Computed values

HSE06 + spin-orbit coupling gives holes in Cd2SnGeAs4 [I-4] a Seebeck coefficient (1e+18 cm⁻³ doping, 900 K) of -25 uV/K, a Seebeck coefficient (1e+19 cm⁻³ doping, 900 K) of 380 uV/K, a Seebeck coefficient (1e+20 cm⁻³ doping, 900 K) of 234 uV/K and a Seebeck coefficient (1e+21 cm⁻³ doping, 900 K) of 103 uV/K.

HSE06 + spin-orbit coupling predicts that holes in monoclinic Zn2Sn2As3P [C2] has a Seebeck coefficient (1e+18 cm⁻³ doping, 900 K) of 614 uV/K, a Seebeck coefficient (1e+19 cm⁻³ doping, 900 K) of 425 uV/K, a Seebeck coefficient (1e+20 cm⁻³ doping, 900 K) of 242 uV/K and a Seebeck coefficient (1e+21 cm⁻³ doping, 900 K) of 103 uV/K.

HSE06 + spin-orbit coupling gives holes in rhombohedral Ba6SrZr(BO3)6 [R-3] (remark: The holes are so heavy that they may hop rather than move in bands, which the calculation assumes) a Seebeck coefficient (1e+18 cm⁻³ doping, 900 K) of 824 uV/K, a Seebeck coefficient (1e+19 cm⁻³ doping, 900 K) of 626 uV/K, a Seebeck coefficient (1e+20 cm⁻³ doping, 900 K) of 428 uV/K and a Seebeck coefficient (1e+21 cm⁻³ doping, 900 K) of 229 uV/K.

r2SCAN + spin-orbit coupling predicts that CB electrons in CsCl-type CsAu [Pm-3m] has a Seebeck coefficient (1e+18 cm⁻³ doping, 900 K) of -585 uV/K, a Seebeck coefficient (1e+19 cm⁻³ doping, 900 K) of -388 uV/K, a Seebeck coefficient (1e+20 cm⁻³ doping, 900 K) of -202 uV/K and a Seebeck coefficient (1e+21 cm⁻³ doping, 900 K) of -75 uV/K.

r2SCAN + spin-orbit coupling predicts that holes in tetragonal Ag6TaVS8 [P-4m2] (remark: The undoped crystal's own electrons and holes change the coefficient by 10 μV/K or more up to 10¹⁸ per cm³ at 900 K, and the second set's often at heavier doping and lower temperature too. Those values hang on the gap, and on giving electrons and holes the same relaxation time. r2SCAN usually makes a gap too narrow. HSE06 gives these bands a gap of 1.84 eV) has a Seebeck coefficient (1e+18 cm⁻³ doping, 900 K) of 587 uV/K, a Seebeck coefficient (1e+19 cm⁻³ doping, 900 K) of 527 uV/K, a Seebeck coefficient (1e+20 cm⁻³ doping, 900 K) of 336 uV/K and a Seebeck coefficient (1e+21 cm⁻³ doping, 900 K) of 147 uV/K.

HSE06 + spin-orbit coupling gives holes in BaZnSi [P63/mmc] a Seebeck coefficient (1e+19 cm⁻³ doping, 900 K) of 0 uV/K and a Seebeck coefficient (1e+21 cm⁻³ doping, 900 K) of 24 uV/K.

HSE06 + spin-orbit coupling predicts that holes in cubic Cs3(NH3)4F3 [I-43d] (remark: The holes are so heavy that they may hop rather than move in bands, which the calculation assumes) has a Seebeck coefficient (1e+18 cm⁻³ doping, 900 K) of 840 uV/K, a Seebeck coefficient (1e+19 cm⁻³ doping, 900 K) of 641 uV/K, a Seebeck coefficient (1e+20 cm⁻³ doping, 900 K) of 442 uV/K and a Seebeck coefficient (1e+21 cm⁻³ doping, 900 K) of 242 uV/K.

HSE06 + spin-orbit coupling gives CB electrons in tetragonal In2ZrBr6 [P4/mnc] a Seebeck coefficient (1e+18 cm⁻³ doping, 900 K) of -745 uV/K, a Seebeck coefficient (1e+19 cm⁻³ doping, 900 K) of -547 uV/K, a Seebeck coefficient (1e+20 cm⁻³ doping, 900 K) of -350 uV/K and a Seebeck coefficient (1e+21 cm⁻³ doping, 900 K) of -160 uV/K.

r2SCAN + spin-orbit coupling gives holes in CdO [P63mc] (remark: The undoped crystal's own electrons and holes change the coefficient by 10 μV/K or more up to 10¹⁹ per cm³ at 300 K, up to 10²⁰ at 600 K and up to 10²⁰ at 900 K, and the second set's often at heavier doping and lower temperature too. Those values, of which some even have their sign reversed, hang on the gap, and on giving electrons and holes the same relaxation time. r2SCAN usually makes a gap too narrow) a Seebeck coefficient (1e+18 cm⁻³ doping, 900 K) of -93 uV/K, a Seebeck coefficient (1e+19 cm⁻³ doping, 900 K) of -79 uV/K, a Seebeck coefficient (1e+20 cm⁻³ doping, 900 K) of 135 uV/K and a Seebeck coefficient (1e+21 cm⁻³ doping, 900 K) of 210 uV/K.

HSE gives CB electrons in tetragonal SmAlGe [I41md] a Seebeck coefficient (1e+18 cm⁻³ doping, 900 K) of 8 uV/K, a Seebeck coefficient (1e+19 cm⁻³ doping, 900 K) of 6 uV/K, a Seebeck coefficient (1e+20 cm⁻³ doping, 900 K) of -22 uV/K and a Seebeck coefficient (1e+21 cm⁻³ doping, 900 K) of -105 uV/K.

HSE06 + spin-orbit coupling gives holes in monoclinic ScB3O6 [C2] a Seebeck coefficient (1e+18 cm⁻³ doping, 900 K) of 739 uV/K, a Seebeck coefficient (1e+19 cm⁻³ doping, 900 K) of 540 uV/K, a Seebeck coefficient (1e+20 cm⁻³ doping, 900 K) of 343 uV/K and a Seebeck coefficient (1e+21 cm⁻³ doping, 900 K) of 153 uV/K.

HSE06 + spin-orbit coupling predicts that CB electrons in tetragonal AgAl3As2Te2 [P-4m2] has a Seebeck coefficient (1e+18 cm⁻³ doping, 900 K) of -574 uV/K, a Seebeck coefficient (1e+19 cm⁻³ doping, 900 K) of -377 uV/K, a Seebeck coefficient (1e+20 cm⁻³ doping, 900 K) of -198 uV/K and a Seebeck coefficient (1e+21 cm⁻³ doping, 900 K) of -112 uV/K.

HSE06 + spin-orbit coupling gives holes in 19H-SiC a Seebeck coefficient (1e+18 cm⁻³ doping, 900 K) of 746 uV/K, a Seebeck coefficient (1e+19 cm⁻³ doping, 900 K) of 548 uV/K, a Seebeck coefficient (1e+20 cm⁻³ doping, 900 K) of 350 uV/K and a Seebeck coefficient (1e+21 cm⁻³ doping, 900 K) of 160 uV/K.

r2SCAN + spin-orbit coupling gives CB electrons in tetragonal AgZn2GaSe4 [I-42m] a Seebeck coefficient (1e+18 cm⁻³ doping, 900 K) of -368 uV/K, a Seebeck coefficient (1e+19 cm⁻³ doping, 900 K) of -185 uV/K and a Seebeck coefficient (1e+20 cm⁻³ doping, 900 K) of -64 uV/K.

r2SCAN + spin-orbit coupling predicts that electrons in SrSnSiS4 [P21/m] has a Seebeck coefficient (1e+18 cm⁻³ doping, 900 K) of -678 uV/K, a Seebeck coefficient (1e+19 cm⁻³ doping, 900 K) of -479 uV/K, a Seebeck coefficient (1e+20 cm⁻³ doping, 900 K) of -281 uV/K and a Seebeck coefficient (1e+21 cm⁻³ doping, 900 K) of -86 uV/K.

r2SCAN + spin-orbit coupling gives holes in rhombohedral SnGe4Te4Se [R3m] (remark: The undoped crystal's own electrons and holes change the coefficient by 10 μV/K or more up to 10¹⁸ per cm³ at 600 K and up to 10¹⁹ at 900 K, and the second set's often at heavier doping and lower temperature too. Those values hang on the gap, and on giving electrons and holes the same relaxation time. r2SCAN usually makes a gap too narrow. HSE06 gives these bands a gap of 0.61 eV) a Seebeck coefficient (1e+18 cm⁻³ doping, 900 K) of 33 uV/K, a Seebeck coefficient (1e+19 cm⁻³ doping, 900 K) of 263 uV/K, a Seebeck coefficient (1e+20 cm⁻³ doping, 900 K) of 244 uV/K and a Seebeck coefficient (1e+21 cm⁻³ doping, 900 K) of 87 uV/K.

r2SCAN + spin-orbit coupling predicts that electrons in Ho2O2S [P-3m1] has a Seebeck coefficient (1e+18 cm⁻³ doping, 900 K) of -653 uV/K, a Seebeck coefficient (1e+19 cm⁻³ doping, 900 K) of -455 uV/K, a Seebeck coefficient (1e+20 cm⁻³ doping, 900 K) of -263 uV/K and a Seebeck coefficient (1e+21 cm⁻³ doping, 900 K) of -110 uV/K.

HSE06 + spin-orbit coupling predicts that electrons in Ca2Mg5Si8O22F2 [C2/m] has a Seebeck coefficient (1e+18 cm⁻³ doping, 900 K) of -540 uV/K, a Seebeck coefficient (1e+19 cm⁻³ doping, 900 K) of -343 uV/K and a Seebeck coefficient (1e+20 cm⁻³ doping, 900 K) of -160 uV/K.

r2SCAN + spin-orbit coupling predicts that CB electrons in safflorite (CoAs2) [Pnnm] (remark: The undoped crystal's own electrons and holes change the coefficient by 10 μV/K or more up to 10²¹ per cm³ at 300 K, up to 10²¹ at 600 K and up to 10²¹ at 900 K, and the second set's often at heavier doping and lower temperature too. Those values hang on the overlap, and on giving electrons and holes the same relaxation time. r2SCAN can close a real gap. HSE06 gives these bands no gap) has a Seebeck coefficient (1e+18 cm⁻³ doping, 900 K) of -23 uV/K, a Seebeck coefficient (1e+19 cm⁻³ doping, 900 K) of -23 uV/K, a Seebeck coefficient (1e+20 cm⁻³ doping, 900 K) of -22 uV/K and a Seebeck coefficient (1e+21 cm⁻³ doping, 900 K) of -21 uV/K.

HSE06 + spin-orbit coupling gives holes in NH4GaF4 [I4/mcm] a Seebeck coefficient (1e+18 cm⁻³ doping, 900 K) of 861 uV/K, a Seebeck coefficient (1e+19 cm⁻³ doping, 900 K) of 663 uV/K and a Seebeck coefficient (1e+20 cm⁻³ doping, 900 K) of 465 uV/K.

r2SCAN + spin-orbit coupling gives holes in rhombohedral Ba2SrWO6 [R-3] a Seebeck coefficient (1e+18 cm⁻³ doping, 900 K) of 885 uV/K, a Seebeck coefficient (1e+19 cm⁻³ doping, 900 K) of 687 uV/K, a Seebeck coefficient (1e+20 cm⁻³ doping, 900 K) of 488 uV/K and a Seebeck coefficient (1e+21 cm⁻³ doping, 900 K) of 290 uV/K.

HSE06 + spin-orbit coupling predicts that electrons in γ-Ca2SiO4 [Pnma] has a Seebeck coefficient (1e+18 cm⁻³ doping, 900 K) of -562 uV/K, a Seebeck coefficient (1e+19 cm⁻³ doping, 900 K) of -365 uV/K and a Seebeck coefficient (1e+20 cm⁻³ doping, 900 K) of -180 uV/K.

r2SCAN + spin-orbit coupling predicts that holes in HfZrO4 [P-4m2] has a Seebeck coefficient (1e+18 cm⁻³ doping, 900 K) of 910 uV/K, a Seebeck coefficient (1e+19 cm⁻³ doping, 900 K) of 712 uV/K, a Seebeck coefficient (1e+20 cm⁻³ doping, 900 K) of 514 uV/K and a Seebeck coefficient (1e+21 cm⁻³ doping, 900 K) of 317 uV/K.

HSE06 + spin-orbit coupling predicts that CB electrons in orthorhombic LiSr2NH2 [Pnma] has a Seebeck coefficient (1e+18 cm⁻³ doping, 900 K) of -775 uV/K, a Seebeck coefficient (1e+19 cm⁻³ doping, 900 K) of -577 uV/K, a Seebeck coefficient (1e+20 cm⁻³ doping, 900 K) of -380 uV/K and a Seebeck coefficient (1e+21 cm⁻³ doping, 900 K) of -190 uV/K.